DFT results

At the r²SCAN's bands with HSE06+D3's correction to the gap (without spin-orbit coupling) level, Si<sub>5</sub>H<sub>3</sub>Cl (P3) (temperature: 300, doping: 20) shows a calculated E<sub>CBM</sub> − E<sub>VBM</sub> of the bands used (negative for an overlap) of 1.85 eV.